{"formula": "pyrochlore-type scandium disilicate", "xc": "r2SCAN", "hole polaron binding energy (Fröhlich model) [meV]": 330, "large-polaron binding energy for electrons [meV]": 484}
{"formula": "FeSi-type ruthenium monosilicide", "xc": "r2SCAN", "hole polaron binding energy (Fröhlich model) [meV]": 9, "large-polaron binding energy for electrons [meV]": 11}
{"formula": "Cu3N", "sg": "Pm-3m", "xc": "r2SCAN", "hole polaron binding energy (Fröhlich model) [meV]": 2, "large-polaron binding energy for electrons [meV]": 1}
{"formula": "wurtzite zinc(II) oxide", "xc": "r2SCAN", "hole polaron binding energy (Fröhlich model) [meV]": 139, "large-polaron binding energy for electrons [meV]": 51}